Task: estimate the r2SCAN meta-GGA result for CrS4Zr2 (C2/m).
Answer: net magnetic moment 0.00 μB/atom

Task: estimate the DFT (PBEsol) result for Mg11SiY2 (P4/nmm).
Answer: net magnetic moment 0.00 μB/atom

Q: What does r2SCAN+rVV10 give for NaRb2Se4U (P2/m)?
A: The net magnetic moment is 0.00 μB/atom.

Q: What does r2SCAN meta-GGA give for BeFe14NiSi8Ti4V4 (F-43m)?
A: The net magnetic moment is 0.07 μB/atom.